Within derived from HSE06, and from the study of self-trapping (r2SCAN+rVV10, with the carrier's self-interaction removed), with any spin-orbit correction, K2(SH)(SeH) (space group Pm) is found to have a theoretical band gap, with any spin-orbit shift, less the depth of the self-trapped hole's level of 1.97 eV.